First-principles data

Task: estimate the r2SCAN result for Sr2Cu(OH)6 (space group P2_1/c).
Answer: bulk over shear modulus 1.89, longitudinal sound speed 5.24 km/s, transverse sound speed 2.92 km/s, mean sound speed 3.25 km/s, Debye temperature 457 K and minimum lattice thermal conductivity 1.4 W/(m K)

Q: What does r2SCAN give for Sc3ZrSn2C2 (space group P3m1)?
A: The mean Bader basin volume (Sc) is 10.9 Å³, the mean Bader basin volume (Zr) is 14.1 Å³, the mean Bader basin volume (Sn) is 31.9 Å³ and the mean Bader basin volume (C) is 17.4 Å³.

Q: What does r2SCAN+SOC give for TlCdSbCl6 (space group P312)?
A: The valence spin splitting is 0.00 meV, the valence spin splitting coefficient α is 0.06 eV Å and the conduction spin splitting is 260 meV.

Q: What does r2SCAN give for Ti3Zn3O (space group Fd-3m)?
A: The shear modulus is 95.6 GPa, the Young's modulus is 236 GPa, the Poisson ratio is 0.23, the density is 6.38 g/cm³, the hydrostatic bulk modulus is 148 GPa and the universal anisotropy index is 0.01.

Task: estimate the r2SCAN+rVV10 with HSE06 band edges result for interstitial W in 2H-WTe2 (space group P63/mmc) (in the growth that favours it most).
Answer: formation energy with Fermi level at valence band top (charge +2) 2.42 eV and formation energy with Fermi level at valence band top (charge +1) 2.36 eV

Task: estimate the r2SCAN+rVV10 result for Mn2VSe6 (space group C2/m) (T = 600 K).
Answer: frequency below which heat is carried in 100 nm grains (50%) 49 cm-1 and frequency below which heat is carried in 100 nm grains (90%) 99 cm-1

Task: estimate the r2SCAN result for Ta2O5 (space group C2/m) (+0.8% uniaxial strain along [001]) (remark: doubtful: it relaxed to a cell whose proportions differ from the given one's by over 8%).
Answer: mean electron mass 0.76 electron masses

Task: estimate the rVV10 result for Pb2TeBr2 (space group R-3m) (with the lattice vectors of Pb2SeBr2).
Answer: lowest optical phonon at the zone centre (negative if imaginary) 45.37 cm⁻¹

Task: estimate the r2SCAN result for KCd(CO3)F (space group P-6c2).
Answer: powder d 1.98 pm/V, largest d with pump and harmonic polarised alike 2.88 pm/V and Miller ratio 0.567 pm/V

Task: estimate the r2SCAN+SOC result for holes in Sr2Sc2O5 (space group P4/mmm).
Answer: highest power factor over relaxation time (300 K) 7.5 ×10¹⁰ W/(m K² s), highest power factor over relaxation time (600 K) 18 ×10¹⁰ W/(m K² s) and highest power factor over relaxation time (900 K) 36 ×10¹⁰ W/(m K² s)

Q: What does r2SCAN give for ScNiB2 (space group Pnma)?
A: The reflectance (450 nm) is 45 %, the reflectance (550 nm) is 55 %, the reflectance (633 nm) is 63 % and the reflectance (650 nm) is 63 %.

Q: What does r2SCAN give for Zr6RhAl2 (space group P-62m) (remark: metallic, and in good metals electrons carry most of the heat)?
A: The bulk over shear modulus is 1.97, the longitudinal sound speed is 5.46 km/s, the transverse sound speed is 3.00 km/s, the mean sound speed is 3.35 km/s, the Debye temperature is 363 K and the minimum lattice thermal conductivity is 0.85 W/(m K).

Q: What does r2SCAN give for CaNi3PdB (space group P6/mmm)?
A: The absorption of a small sphere in water (400 to 700 nm) is 19 μm²/μm³ and the absorption of a small sphere in water (700 to 1350 nm) is 6.0 μm²/μm³.

Task: estimate the HSE06 result for the Y 3d5/2 core level of YCuS2 (space group Pnma).
Answer: binding energy from the valence band top 155.38 eV

Task: estimate the r2SCAN+rVV10 with HSE06 band edges result for O on Te's site in Cs2Te2 (space group Pbam) (remark: further charges may be stable).
Answer: transition level above valence band (+1/0) 0.28 eV and transition level below conduction band (+1/0) 1.55 eV

Q: What does r2SCAN+rVV10 with HSE06 band edges give for an iodine atom occupying a tellurium lattice site in YAgTe2 (space group P-42_1m)?
A: The transition level above valence band (+1/0) is 1.43 eV and the transition level below conduction band (+1/0) is 0.02 eV.